[DFT-r2SCAN] AgCu2PS4 (Pmn2_1), P 2p core electrons, reference: CoP, in space group 62: core-level-to-VBM binding energy difference = 131.58 eV, core-level ΔE_b = 2.08 eV, initial-state shift = 1.45 eV, screening correction to the initial-state core-level shift = 0.63 eV
[DFT-r2SCAN] beta-Zn2V2O7 (C2/m), O 1s core level, reference: IrO2, in space group 136: core-level-to-VBM binding energy difference = 528.24 eV, core-level ΔE_b = -1.76 eV, initial-state shift = -2.84 eV, screening correction to the initial-state core-level shift = 1.08 eV
[DFT-r2SCAN] Sr2SnSe3F2 (Pnma), Se 3d core electrons, reference: 2H-NbSe2, in space group 194: core-level-to-VBM binding energy difference = 52.92 eV, core-level ΔE_b = -0.18 eV, initial-state shift = -1.04 eV, screening correction to the initial-state core-level shift = 0.86 eV
[DFT-HSE06] BaLu2O4 (Pnma), Lu 4d5/2 core electrons: core-level-to-VBM binding energy difference = 187.75 eV